First-principles data

Compound, Space group, System, Theory, Remark, Result
Ba1 K1 O4 Sb1, I4mm, -, DFT-r2SCAN, -, B/G 1.92; compressional wave velocity 5.43 km/s; transverse acoustic velocity 3.01 km/s; Debye sound velocity vD 3.35 km/s; ΘD 400 K; lower limit of lattice thermal conductivity 1.0 W m⁻¹ K⁻¹
La2MgNiO6, R-3, Al on Mg's site, r2SCAN with HSE06 band edges, further charges may be stable, zero-phonon line energy E_ZPL for capture of a hole by the defect with charge 0 2.08 eV; relaxation energy for hole capture in charge state 0 0.57 eV; mean phonon energy of the q → q + 1 hole-capture transition with q = 0 60 meV; lower-bound Huang-Rhys factor for capture of a hole by the defect with charge 0 9.5; classical barrier for nonradiative hole capture in charge state 0 0.99 eV; PL peak position for radiative hole capture by the 0 charge state 1.51 eV
Ca1 Mg4 Y5, P4/mmm, -, DFT-r2SCAN, -, shortest Y–Mg distance 3.27 Å; smallest calcium–calcium separation d_min 3.80 Å
(11-2) O5 Ta1 W1 surface, C2/c, "top layer O, then O, O and Ta2W2O4, from the bulk band edges", DFT-HSE06, -, E_vac − E_VBM 6.61 eV
As4 Cu2 Hf3 Pd2, Pm, -, DFT-r2SCAN, -, ΔEf -0.68 eV per atom
Cs1 F1 O3 Pb1 Si1, P-6m2, -, r2SCAN-L, -, directionally averaged hole effective mass (harmonic mean) 0.878 m0
Ag12 Cd6 Mo1 Se12 Si1 Sn4 Te12, C2, -, r2SCAN+rVV10, -, volume per atom 29.7 A^3/atom
Cu2 Ni1 Sn1, P4/mmm, -, DFT-r2SCAN, -, smallest copper–copper separation d_min 2.62 Å; shortest Ni–Sn distance 2.62 Å
cobalt monoaluminide, P3m1, "Cu_Co (site 2 of 4), Cu doping level: 25%", DFT-PBEsol, -, a 2.671 Å; c lattice constant 16.35 Å; mean dopant–neighbour distance over the 12 closest atoms 2.577 Å; relative variation of the volume per atom 0.966 %
Cs2 Cu3 F12 Hf1, R-3m, -, r2SCAN+U, -, Bader volume averaged over Cs sites 37.9 Å³; Bader volume averaged over Cu sites 9.1 Å³; Bader volume averaged over Hf sites 9.7 Å³; Bader volume averaged over F sites 15.2 Å³
AgTaO3, R-3c, -, DD-PBE0, -, theoretical maximum bandgap in the neighbourhood of the Fermi energy 3.117 eV; theoretical gap between the highest occupied and lowest unoccupied levels 3.117 eV
N2 Se1 Te2 Y4, C2/m, -, r2SCAN shifted to the HSE06 gap, -, theoretical onset–gap separation (E_onset − E_gap) 0.05 eV; direct absorption edge (α = 10 μm⁻¹) 3.07 eV; α_dir(589 nm) 4.4 per μm; ideal solar conversion efficiency of a 0.5 micron thick PV cell without phonon-assisted absorption 30.4 %
P3121 Se (10-10) on top of I-4 BPO4 (100), -, -, r2SCAN+rVV10 with HSE06 band edges, -, valence band offset ΔEv (positive if lower in BPO4) 6.26 eV; conduction band offset ΔEc (positive if lower in BPO4) -1.81 eV
spodumene (LiAlSi2O6), -, Al_Si, DFT-HSE06, further charges may be stable, E(0/-) - E_VBM 1.35 eV; E_CBM - E(0/-) 6.19 eV
Ba2 Br1 Lu1 O3, P4/nmm, -, DFT-r2SCAN, -, VB1–VB2 splitting 0.00 eV
gallium mononitride, -, Ca_Ga–Si_Ga, DFT-HSE06, -, pairing energy (positive = bound) for Fermi energy at the valence band edge 0.35 eV; pairing energy (positive = bound) for Fermi energy at mid-gap 0.66 eV; pairing energy (positive = bound) for Fermi energy at the conduction band edge 0.66 eV; pairing energy (positive = bound) for neutral defects 3.37 eV